| compound | symmetry | case | functional | remark | result |
|---|---|---|---|---|---|
| C28H30O2S2 | P-1, No. 2 | pressure: 1.5 GPa | rVV10 | doubtful: the cell isn't fully relaxed | softest optical mode frequency at q = 0 (negative if unstable) 45.22 cm^-1 |
| AlYSe3 | P3m1, No. 156 | - | HSE06+D3(BJ) | - | calculated minimum vertical band gap 1.822 eV |